{"compound": "HfP2O6F2", "space_group": "P-3m1", "method": "r2SCAN+rVV10", "C11 [GPa]": 181, "C12 [GPa]": 46.7, "C13 [GPa]": 16.7, "C33 [GPa]": 17.2, "C44 [GPa]": 29.1, "C14 [GPa]": -15.3}
{"compound": "Sc6CSe3S2", "space_group": "C2/m", "method": "r²SCAN", "C44 [GPa]": 73.2, "C55 [GPa]": 75.4, "C66 [GPa]": 67.1, "C15 [GPa]": -15.3, "C25 [GPa]": 14.9, "C35 [GPa]": 0.6}
{"compound": "Bi3AgO6", "space_group": "P2/m", "method": "r²SCAN", "C46 [GPa]": -1.6}
{"compound": "C4H14F4N2O2V", "space_group": "P-1", "method": "r2SCAN+rVV10", "C24 [GPa]": 3.5, "C25 [GPa]": 6.7, "C26 [GPa]": 11.2, "C34 [GPa]": -0.2, "C35 [GPa]": 12.1, "C36 [GPa]": -0.4}
{"compound": "Cr2ScYO6", "space_group": "R3", "method": "r2SCAN+U", "C11 [GPa]": 342, "C12 [GPa]": 167, "C13 [GPa]": 120, "C33 [GPa]": 207, "C44 [GPa]": 106, "C14 [GPa]": -12.0}
{"compound": "AgBSe2", "space_group": "C2/c", "method": "r2SCAN+rVV10", "C11 [GPa]": 102, "C12 [GPa]": 21.4, "C13 [GPa]": 60.9, "C22 [GPa]": 23.3, "C23 [GPa]": 12.5, "C33 [GPa]": 66.5}
{"compound": "Sr3SeO6", "space_group": "R-3", "method": "r²SCAN", "C15 [GPa]": -0.1}
{"compound": "Sc2Ni3Sn2", "space_group": "R3m", "method": "r²SCAN", "C11 [GPa]": 202, "C12 [GPa]": 92.7, "C13 [GPa]": 72.5, "C33 [GPa]": 207, "C44 [GPa]": 60.0, "C14 [GPa]": -11.9}
{"compound": "Ca2CuIrN2", "space_group": "Pmmm", "method": "r²SCAN", "C11 [GPa]": 515, "C12 [GPa]": 57.6, "C13 [GPa]": 42.6, "C22 [GPa]": 218, "C23 [GPa]": 53.8, "C33 [GPa]": 131}
{"compound": "BaSn(AsO4)2", "space_group": "P-3", "method": "r²SCAN", "C15 [GPa]": 0.2}
{"compound": "BiAgSr3O6", "space_group": "R-3c", "method": "r²SCAN", "C11 [GPa]": 135, "C12 [GPa]": 68.7, "C13 [GPa]": 56.2, "C33 [GPa]": 193, "C44 [GPa]": 42.5, "C14 [GPa]": -4.4}
{"compound": "AgGeF6", "space_group": "P-1", "method": "r²SCAN", "C24 [GPa]": -11.6, "C25 [GPa]": 10.1, "C26 [GPa]": -2.3, "C34 [GPa]": 10.8, "C35 [GPa]": -5.7, "C36 [GPa]": -0.8}
{"compound": "Sr2Au2Sn", "space_group": "Immm", "method": "r²SCAN", "C11 [GPa]": 89.0, "C12 [GPa]": 48.1, "C13 [GPa]": 38.3, "C22 [GPa]": 72.7, "C23 [GPa]": 32.1, "C33 [GPa]": 81.7}
{"compound": "Al9Zn2Y3", "space_group": "Immm", "method": "r²SCAN", "C44 [GPa]": 50.6, "C55 [GPa]": 61.3, "C66 [GPa]": 64.9}
{"compound": "BiY6As2Te3", "space_group": "C2/m", "method": "r2SCAN+rVV10", "C44 [GPa]": 73.1, "C55 [GPa]": 36.4, "C66 [GPa]": 31.9, "C15 [GPa]": 17.1, "C25 [GPa]": -9.0, "C35 [GPa]": -6.4}
{"compound": "Zn5CaBa4", "space_group": "P4/mmm", "method": "r²SCAN", "C11 [GPa]": 40.8, "C12 [GPa]": 16.2, "C13 [GPa]": 15.0, "C33 [GPa]": 46.8, "C44 [GPa]": 15.5, "C66 [GPa]": 21.4}
{"compound": "Sc3MgN", "space_group": "Cm", "method": "r²SCAN", "C44 [GPa]": 57.4, "C55 [GPa]": 21.9, "C66 [GPa]": 34.6, "C15 [GPa]": 17.3, "C25 [GPa]": -12.3, "C35 [GPa]": -19.7}
{"compound": "PdPtBi2", "space_group": "P-3m1", "method": "r²SCAN", "C11 [GPa]": 136, "C12 [GPa]": 93.6, "C13 [GPa]": 87.7, "C33 [GPa]": 155, "C44 [GPa]": 35.1, "C14 [GPa]": -0.3}
{"compound": "monocarboaluminate (Ca4Al2(CO3)(OH)12·5H2O)", "method": "r2SCAN+rVV10", "C44 [GPa]": 22.5, "C55 [GPa]": 28.4, "C66 [GPa]": 20.1, "C14 [GPa]": -9.3, "C15 [GPa]": 7.3, "C16 [GPa]": 1.5}
{"compound": "C17H14CuN5S", "space_group": "P-1", "method": "r2SCAN+rVV10", "C11 [GPa]": 27.2, "C12 [GPa]": 8.8, "C13 [GPa]": 15.8, "C22 [GPa]": 16.9, "C23 [GPa]": 10.8, "C33 [GPa]": 25.4}
{"compound": "Ag4Mg6Y", "space_group": "P-6m2", "method": "r²SCAN", "C11 [GPa]": 75.7, "C12 [GPa]": 48.2, "C13 [GPa]": 52.7, "C33 [GPa]": 72.8, "C44 [GPa]": 30.0}
{"compound": "α-yttrium pyrosilicate", "method": "r²SCAN", "C44 [GPa]": 32.7, "C55 [GPa]": 59.0, "C66 [GPa]": 56.9, "C14 [GPa]": 0.3, "C15 [GPa]": 20.7, "C16 [GPa]": 8.2}
{"compound": "ScSb2", "space_group": "Pnma", "method": "r²SCAN", "C44 [GPa]": 39.6, "C55 [GPa]": 26.7, "C66 [GPa]": 48.3}
{"compound": "SrO (strontium oxide)", "space_group": "P63/mmc", "method": "r²SCAN", "C11 [GPa]": 163, "C12 [GPa]": 58.5, "C13 [GPa]": 48.7, "C33 [GPa]": 193, "C44 [GPa]": 45.9}